Calculated properties

| crystal | space group | theory | remark | formation energy [eV/atom] |
|---|---|---|---|---|
| LiScCl4 | P2/m | DFT-r2SCAN | doubtful: it includes the strain energy of another functional's geometry | -2.3 |
| Y3GaO6 | R-3 | r²SCAN+rVV10 | - | -3.5 |
| Cr₂Ni₃Pt₃ | Fmmm | DFT-r2SCAN | - | -0.2 |
| Li₄NI | R3̄m | DFT-PBEsol | - | -0.7 |